{"compound": "rock-salt ZrN", "space_group": "Fm-3m", "method": "PW91", "unit cell volume [Å³]": 97.25, "number of atoms in the cell": 8, "volume per atom [Å³]": 12.16}
{"compound": "monoclinic TlCuFeF6", "space_group": "C2", "method": "r2SCAN+U", "cell volume V [Å³]": 295.7, "number of formula units Z": 2}
{"compound": "rhombohedral Sc2SiGeS6", "space_group": "R3", "method": "rVV10", "unit cell volume (hexagonal axes) [Å³]": 656.3, "number of atoms in the cell": 30, "volume per atom [Å³]": 21.88}
{"compound": "cubic TiOsIrIn", "space_group": "F-43m", "method": "r2SCAN+rVV10", "conventional cell volume (16 atoms) [Å³]": 249.1}